DFT results

double perovskite La₂ZnRhO₆ was studied in r²SCAN (remark: may be too low, without LO-TO splitting), where its max. phonon frequency equals 651 cm^-1.
Within vdW-DF-C09, a neutral Ag-on-Pd antisite (site 1 of 3) in Pd3AgSe6 [R3] (40-atom cell) (remark: doubtful) is found to have an electronic density of states near the Fermi level (within about 0.4 eV) of 0.483 states/eV per atom.
Within r2SCAN+rVV10 with HSE06 band edges, Sb₂S₃(100) [Pnma] covered by ZnS(110) [F4̄3m] is found to have a valence-band edge of the film above that of the substrate of -0.294 eV and a conduction-band edge of the film above that of the substrate of 1.33 eV.
Within GGA-PBEsol, hexagonal ZrTaGaC [P6̄m2, #187] is found to have an electronic density of states near the Fermi level (within about 0.4 eV) of 0.384 states/eV per atom.
tetragonal Ag₆InGa [P4/mmm, #123] was studied in r²SCAN (remark: metallic, and in good metals electrons carry most of the heat), where its B/G equals 4.38, its longitudinal speed of sound equals 3.55 km s⁻¹, its transverse acoustic velocity equals 1.48 km s⁻¹, its Debye-averaged speed of sound equals 1.68 km s⁻¹, its T_D equals 192 K and its amorphous limit of the lattice thermal conductivity equals 0.53 W/(m K).
Within GGA-PBEsol, monoclinic AgAlS₂ [C2, #5] is found to have an enthalpy of formation of -0.7 eV/atom.
Ta₀.₅Ti₀.₃Bi₀.₂O₂.₁₅ glass was studied in r2SCAN+rVV10 (remark: a learned potential made the glass), where its mass density (ρ) equals 7.15 g/cm^3.
Within r2SCAN with spin–orbit coupling, NaLiH2 [R-3m] is found to have a valence-band spin splitting of 0.00 meV, a valence-band linear Rashba/Dresselhaus spin-splitting coefficient of 0.00 eV Å, a CB spin splitting of 0.00 meV and a conduction-band spin-splitting coefficient α of 0.00 eV Å.
TlY2CuSe4 [Cmcm] was studied in r2SCAN+rVV10, where its ΔE_hull equals 0.0 meV/atom, its cohesive energy E_c equals 4.78 eV/atom, its calculated density equals 6.25 g/cm^3 and its ΔE_f with SOC equals -1.512 eV/atom.
Within r2SCAN+U shifted to the HSE06 gap, Na2Mn2PdO6 [C2/m] is found to have a long-wavelength limit of the optical refractive index n_∞ of 2.18, an electronic contribution to the dielectric constant of 4.77, a n at 589 nm of 2.32, a Δn (long-wavelength limit) of 0.399, a birefringence at a wavelength of 589 nm of 0.460 and an absorption threshold for vertical transitions at α = 1 μm⁻¹ of 2.69 eV.
Within GW (G₀W₀@HSE06), orthorhombic Mg₃ZnO₄ [Cmmm, #65] (+2% biaxial strain parallel to (001), zero out-of-plane strain) is found to have a calculated E_gap of 6.0 eV.
rhombohedral CoNiGe₄ [R3̄m, #166] (under 2.5 GPa) was studied in HSE, where its electronic density of states near the Fermi level (within about 0.2 eV) equals 0.189 states/eV per atom.
tetragonal SrRhAlSi₂ [I4̄m2, #119] was studied in r²SCAN, where its bulk modulus equals 101 GPa.
triclinic NaHfCl₁₄ [P1, #1] was studied in r2SCAN+rVV10, where its enthalpy of formation equals -1.0 eV/atom.
Within r²SCAN, tetragonal Y₂OS₂ [P4/nmm, #129] (fixed Bi₂OS₂ cell) (remark: doubtful) is found to have a direction-averaged hole mass m_h (harmonic mean) of 1.129 m_0.
Within r2SCAN+rVV10, C5H9CdClN2S3 [P-1] is found to have a second-order elastic constant C24 of -0.4 GPa, a second-order elastic constant C25 of -0.9 GPa, a second-order elastic constant C26 of 8.0 GPa, a second-order elastic constant C34 of -0.8 GPa, a second-order elastic constant C35 of 0.8 GPa and a second-order elastic constant C36 of 1.1 GPa.
Within r2SCAN+rVV10, rhombohedral Mg₄SnS₃Te₂ [R3m, #160] is found to have an enthalpy of formation of -1.1 eV/atom.
Within HSE, rhombohedral SrSnS₃ [R3̄, #148] is found to have a calculated min. direct gap of 2.79 eV, a calculated E_g (with SOC) of 2.58 eV and a calculated smallest same-k valence-to-conduction gap with SOC of 2.76 eV.
Within r2SCAN+U, monoclinic K₄Fe₂O₅ [P2₁/c, #14] (at a temperature of 300 K) is found to have a lattice thermal conductivity (κ_l) along [100] of 1.8 W/(m K), a b-axis lattice thermal conductivity of 2.1 W/(m K) and a lattice part of the thermal conductivity along c of 2.0 W/(m K).
Within r2SCAN with spin–orbit coupling, tetragonal BaAg₂Pa₂S₇ [I4/mmm, #139] is found to have a r2SCAN E_g w/ SOC of 0.25 eV.
tetragonal Tl₂MoBr₆ [I4/m, #87] was studied in r2SCAN+U+rVV10, where its enthalpy of formation equals -0.8 eV/atom.
Within r²SCAN, monoclinic Ni₂FeSe₄(100) [C2/m, #12] (Ni termination above Se) is found to have a sphere-integrated magnetisation of the outermost nickel atoms of 0.82 μ_B and a sphere-integrated magnetisation of the outermost iron atoms of 3.38 μ_B.
A neutral calcium-on-gold antisite in orthorhombic CaAuAl [Pnma, #62] (24 atoms per supercell) was studied in r2SCAN+SOC, where its electronic density of states near the Fermi level (within about 0.4 eV) equals 0.449 states/eV per atom.
Si(001)/SiO₂ interface with roughness and interstitial Cl (areal density 1.69 × 10¹⁴ cm⁻²) was studied in r²SCAN (remark: another sort of site lies lower; a lone dopant may differ; an idealized interface; this method failed its lab check), where its energy of segregation from the silicon interior to the interface equals -2.52 eV and its ΔV_dopant (electron energy, SiO₂ − Si) equals -0.34 eV.